Simulation summary

| crystal | symmetry | functional | result |
|---|---|---|---|
| CrCo2Ir | Amm2 | r2SCAN+SOC | magnetic anisotropy constant K 3.29 MJ/m³; E_MCA 0.34 meV per magnetic atom; anisotropy field 39 T; magnetic hardness parameter 9.57; theoretical limit of the magnetic energy product (BH)_max 9 kJ/m³; spin-only saturation magnetization μ₀M_s 0.21 T |
| AuGaCr4S8 | F-43m | r2SCAN+SOC | magnetic anisotropy constant K -0.051 MJ/m³; E_MCA -0.020 meV per magnetic atom |
| Fe6NiRh | Cmmm | r2SCAN+SOC | magnetic anisotropy constant K 0.43 MJ/m³; E_MCA 0.038 meV per magnetic atom; anisotropy field 0.47 T; magnetic hardness parameter 0.32; theoretical limit of the magnetic energy product (BH)_max 689 kJ/m³; spin-only saturation magnetization μ₀M_s 2.30 T |
| Ti3RuTe6 | R-3 | r2SCAN+SOC | magnetic anisotropy constant K -0.42 MJ/m³; E_MCA -0.21 meV per magnetic atom; spin-only saturation magnetization μ₀M_s 0.09 T |